Simulation summary

According to r²SCAN, ScTi3S4 [P-6m2] has a density of 4.21 g/cm³, an energy above competing phases of 61 meV/atom, a cohesive energy of 5.45 eV/atom and a states at Fermi level of 0.28 per eV per atom.